Formula	Space group	Functional	Result
Bi2V3S6	P63/mcm	r2SCAN	largest spin moment within a sphere 1.00 μB
Ce-Ni-Ga compound CeNiGa2	#65	r2SCAN	largest spin moment within a sphere 0.86 μB
Nb3Mn8Ir	P3m1	r2SCAN	largest spin moment within a sphere 3.08 μB
ruthenium(IV) oxide	#60	r2SCAN	largest spin moment within a sphere 0.78 μB; best other order less best altermagnet -30 meV per magnetic atom
Am2Cs5S4AtCl8	#71	r²SCAN+rVV10	largest spin moment within a sphere 5.56 μB
V-Al-Sn compound V12AlSn3	#47	r2SCAN	largest spin moment within a sphere 1.45 μB
NbFe2Ir	P4/mmm	r2SCAN	largest spin moment within a sphere 2.46 μB; mean spin splitting in the top 1 eV of filled states 0.324 eV; mean spin splitting in the bottom 1 eV of empty states 0.28 eV; largest spin polarisation of a current 5 %; best other order less best altermagnet 29 meV per magnetic atom
RbNi(CN)2Br	I4/mmm	r2SCAN	largest spin moment within a sphere 1.58 μB
V-Cr-Ga compound V6CrGa	#38	r2SCAN	largest spin moment within a sphere 0.80 μB
Mg-Fe-Pt compound MgFe2Pt9	#123	r2SCAN	largest spin moment within a sphere 3.59 μB
Sc-Mg-Zr compound Sc2MgZr	#99	r2SCAN	largest spin moment within a sphere 0.51 μB
KMnCl4	C2/c	r²SCAN+U+rVV10	largest spin moment within a sphere 3.75 μB
Na3FeBO7P	#11	r²SCAN+U	largest spin moment within a sphere 3.99 μB
Ru2O3F3	R-3	r2SCAN	largest spin moment within a sphere 1.00 μB
Na2VO(P2O7)	P4bm	r²SCAN+U	largest spin moment within a sphere 0.71 μB; mean spin splitting in the top 1 eV of filled states 0.000 eV; mean spin splitting in the bottom 1 eV of empty states 0.003 eV; best other order less best altermagnet 0.0 meV per magnetic atom
Ca4CePu3N8 (calcium cerium plutonium nitride)	#166	r2SCAN	largest spin moment within a sphere 3.67 μB